Simulation summary

We ran PBE on In4Ga3P6As in R3m, #160 and found that its unit cell volume (hexagonal axes, 42 atoms) is 1046 Å³. We ran r²SCAN on SrCaTi2O6 in Imm2 and found that its unit cell volume (20 atoms) is 232.7 Å³. We ran PBEsol on Co7Al in Fm-3m, #225 and found that its unit cell volume (Z = 4) is 340.3 Å³. We ran PET-OMat-S+D3(BJ) (machine-learned potential) on InGaS3 in Cmc2_1, #36 and found that its unit cell volume is 443.7 Å³ and its number of atoms in the cell is 20. When Li2Ti3O7 in P21/m is calculated with r²SCAN, the unit cell volume (24 atoms) is 260.6 Å³. We ran HSE06 on SrGeSe2 in Cm and found that its unit cell volume is 229.4 Å³ and its number of formula units Z is 2. When B2CTe in I-42d, #122 is calculated with LDA, the unit cell volume is 178.4 Å³ and the number of atoms in the cell is 16. We ran r2SCANh on KMgBO3 in P2_13, #198 and found that its unit cell volume is 314.4 Å³, its number of formula units Z is 4 and its volume per atom is 13.10 Å³.